When VW2Ti3N6 [Amm2, #38] is calculated with LDA, the volume of the unit cell is 220.7 Å³, the number of formula units Z is 2 and the volume per atom is 9.194 Å³.

We ran PBE on NaAsH6 [R-3m, #166] and found that its volume of the unit cell (hexagonal axes, Z = 3) is 228.9 Å³ and its volume per atom is 9.536 Å³.

When Ni2OSe [R-3m, #166] is calculated with PET-OMat-S (machine-learned potential), the volume of the unit cell (hexagonal axes, 12 atoms) is 162.3 Å³.

When Mo3V2 [R-3m, #166] is calculated with PBEsol, the volume of the unit cell (hexagonal axes, 15 atoms) is 214.8 Å³ and the volume per atom is 14.32 Å³.

When Y23CuAl8O48 [Pm] is calculated with r2SCAN, the volume of the unit cell (80 atoms) is 1043 Å³ and the volume per atom is 13.04 Å³.

When Al2SeS [R3m, #160] is calculated with PBEsol+D3(BJ), the volume of the unit cell (hexagonal axes) is 267.9 Å³ and the number of formula units Z is 3.

When Cs2NaZnF6 [Fm-3m] is calculated with rMS-RPBEl, the volume of the unit cell (40 atoms) is 744.5 Å³ and the volume per atom is 18.61 Å³.

We ran r2SCAN on RuMnTaGe [F-43m, #216] and found that its volume of the unit cell is 220.2 Å³ and its number of atoms in the cell is 16.